[BEEF-vdW] FeSb2O4 (P42/mbc): unit-cell volume = 461.7 Å³, number of formula units Z = 4
[r2SCAN+rVV10] Cs4OAt2 (I4/mmm): unit cell volume (Z = 2) = 656.7 Å³
[GGA-PBEsol] CaCNBi (R3m): unit cell volume (hexagonal axes, Z = 3) = 276.7 Å³
[r²SCAN] Ag5Nb8O24 (P222): unit cell volume = 468.1 Å³, number of formula units Z = 1, volume per atom = 12.65 Å³
[r²SCAN] chalcopyrite copper indium telluride: cell volume V = 484.5 Å³, number of formula units Z = 4
[PET-OMat-S (machine-learned potential)] delta-Pd2Al3: volume of the unit cell (Z = 1) = 81.31 Å³
[r²SCAN] BaMo4As2 (Cmmm): volume of the unit cell = 279.9 Å³, number of formula units Z = 2, volume per atom = 19.99 Å³
[LDA] GaBr2Cl (P1): unit cell volume (Z = 2) = 198.4 Å³, volume per atom = 24.80 Å³
[EAM (force field)] FeCo2 (I4/mmm): volume of the conventional unit cell = 67.64 Å³, number of formula units Z = 2
[PET-MAD-S 1.6 (machine-learned potential)] Sc2Zn3Ge (Fmmm): cell volume V = 821.8 Å³, number of formula units Z = 8
[r²SCAN] LaHfIr2Zn (I-4m2): volume of the unit cell = 203.3 Å³, number of formula units Z = 2, volume per atom = 20.33 Å³
[r2SCAN+rVV10] Pd6Al (R-3m): unit cell volume (hexagonal axes) = 307.0 Å³, number of atoms in the cell = 21
[MACE-MPA-0 (machine-learned potential)] AuSbSSe (R3m): volume of the unit cell (hexagonal axes) = 358.6 Å³, number of formula units Z = 3
[r2SCAN+U] Ni5O6 (C2/m): cell volume V (22 atoms) = 211.4 Å³
[GGA-PBEsol] Zn4S3Se (P3m1): conventional cell volume = 159.9 Å³, number of formula units Z = 1
[PET-OMAD-S+D3(BJ) (machine-learned potential)] ordered Cd0.75Zn0.25Te (Amm2): volume of the unit cell (16 atoms) = 502.6 Å³, volume per atom = 31.41 Å³